Within AMSET without the carriers' screening of phonons (r²SCAN's bands fitted to HSE06's, with spin-orbit coupling), wurtz-stannite Li2CdSnS4 is found to have a hole mobility at p = 10¹⁹ cm⁻³ and 300 K (AMSET) of 5 cm²/Vs.